DFT results

- ordered Mg0.5Cd2.5As2 (Ibca): r2SCAN with spin-orbit coupling proportion of Rashba-type spin texture at the CB edge calculated with r²SCAN 0.00 %, valley splitting energy at the top of the valence band with the r2SCAN meta-GGA 0.000 meV